First-principles data

| formula | space group | method | result |
|---|---|---|---|
| TaNb₂Ni₂Al₇ | Cm, No. 8 | r2SCAN meta-GGA | unit cell volume (24 atoms) 359.5 Å³ |
| Ti₄VGe₃ | I4/mcm, No. 140 | PET-OMAD-S (machine-learned potential) | unit cell volume (32 atoms) 478.8 Å³; volume per atom 14.96 Å³ |
| MnPtNiGe | F4̄3m, No. 216 | MACE-MPA-0 (machine-learned potential) | unit cell volume (16 atoms) 224.5 Å³; volume per atom 14.03 Å³ |
| ScPt2Si | Cmcm | PET-OMat-S (machine-learned potential) | unit cell volume (Z = 4) 258.8 Å³; volume per atom 16.18 Å³ |
| NiMo2O4 | Cc | r²SCAN+U | unit cell volume (28 atoms) 332.9 Å³ |
| Co2TiGa | Fm-3m | PBE+D3 | unit cell volume 191.5 Å³; number of atoms in the cell 16 |
| FeRh₂Zn | P4/mmm, No. 123 | r2SCAN meta-GGA | unit cell volume 52.96 Å³; number of atoms in the cell 4 |
| ZnCdAl₄O₈ | Amm2, No. 38 | DFT (PBEsol) | unit cell volume 254.9 Å³; number of atoms in the cell 28 |
| hafnia | P4₂/nmc, No. 137 | revPBE | unit cell volume (6 atoms) 69.82 Å³ |
| Ba3P2O2S6 | P-3m1 | r2SCAN meta-GGA | unit cell volume (Z = 1) 321.9 Å³ |
| Hf₃Pd₂ | I4/mmm, No. 139 | MACE-MPA-0 (machine-learned potential) | unit cell volume 191.7 Å³; number of atoms in the cell 10 |
| RbTbSe₂ | R3̄m, No. 166 | revTPSS | unit cell volume (hexagonal axes) 369.5 Å³; number of atoms in the cell 12; volume per atom 30.79 Å³ |
| cubic perovskite PbSnO3 | Pm-3m | revTPSS | unit cell volume 69.06 Å³; number of formula units Z 1; volume per atom 13.81 Å³ |
| Bi₃GaMo₂O₁₂ | P4̄, No. 81 | r2SCAN meta-GGA | unit cell volume (Z = 1) 254.3 Å³; volume per atom 14.13 Å³ |
| KScTi₂O₆ | P4/mmm, No. 123 | MACE-MPA-0+D3(BJ) (machine-learned potential) | unit cell volume (Z = 1) 113.5 Å³ |
| In₂GeSTe₂ | P3m1, No. 156 | r2SCAN meta-GGA | unit cell volume (Z = 1) 163.7 Å³ |
| InAlTeO₆ | P312, No. 149 | HSE06 hybrid DFT | unit cell volume (Z = 1) 94.14 Å³ |
| Cu2SnP2Cl2 | Fmm2 | PET-OMat-S (machine-learned potential) | unit cell volume (28 atoms) 631.6 Å³ |
| SbSe₂ | Cm, No. 8 | r²SCAN+rVV10 | unit cell volume (Z = 4) 334.8 Å³ |
| BiF5 | I4/m | r²SCAN+D4 | unit cell volume 173.6 Å³; number of formula units Z 2; volume per atom 14.47 Å³ |
| Ta2AuGa | Cmm2 | r2SCAN meta-GGA | unit cell volume (Z = 2) 136.7 Å³ |
| Sc₂InGaSe₆ | R3, No. 146 | MACE-MPA-0 (machine-learned potential) | unit cell volume (hexagonal axes) 732.3 Å³; number of atoms in the cell 30 |
| La2AuSn2 | C2/m | r2SCAN meta-GGA | unit cell volume 565.4 Å³; number of formula units Z 4; volume per atom 28.27 Å³ |
| AgAu₅ | Cm, No. 8 | r2SCAN meta-GGA | unit cell volume 210.4 Å³; number of formula units Z 2; volume per atom 17.53 Å³ |
| nickel disilicide | Fm3̄m, No. 225 | LAK | unit cell volume (Z = 4) 159.4 Å³; volume per atom 13.28 Å³ |
| SnSi3C4 | Amm2 | GFN1-xTB (tight binding) | unit cell volume 186.9 Å³; number of atoms in the cell 16; volume per atom 11.68 Å³ |
| Cs₂RbBiH₆ | Fm3̄m, No. 225 | PET-MAD-S 1.6 (machine-learned potential) | unit cell volume 927.1 Å³; number of formula units Z 4 |
| Na2Zn2Si2O7 | Ama2 | r²SCANh | unit cell volume 635.4 Å³; number of formula units Z 4; volume per atom 12.22 Å³ |
| columbite-(Mn) (manganese niobate) | - | BLYP | unit cell volume (Z = 4) 443.2 Å³; volume per atom 12.31 Å³ |
| RbLiUTe3 | P21/m | r²SCAN+rVV10 | unit cell volume (Z = 2) 430.4 Å³ |
| CuIn2AlO5 | P3m1 | r²SCAN+rVV10 | unit cell volume (9 atoms) 106.3 Å³; volume per atom 11.81 Å³ |
| ScNbS₂Se₂ | C2/m, No. 12 | PBE+D3(BJ) | unit cell volume 265.2 Å³; number of atoms in the cell 12 |